Within r²SCAN+rVV10 shifted to the HSE06 gap, C30H20Co2N6O8 (P-1, no. 2) is found to have a refractive index at 589 nm (at 40° from c) of 1.59, a refractive index at 589 nm (at 16° from a) of 1.92 and a refractive index at 589 nm (at 51° from c) of 2.09.